Simulation summary

With PET-MAD-S 1.6+D3(BJ) (machine-learned potential), we obtain for 1T-HfSe₂ (uniaxial strain ε = -1.6% along [11̄00]) a frequency of the lowest Γ-point optical mode (negative values denote imaginary frequencies) of 111.0 1/cm.